## Al4NP2As [Pm, No. 6]
r²SCAN results
formation enthalpy: -0.73 eV/atom

## Na2CrMoO4 [P2/m]
r2SCAN+U results
formation enthalpy: -2.12 eV/atom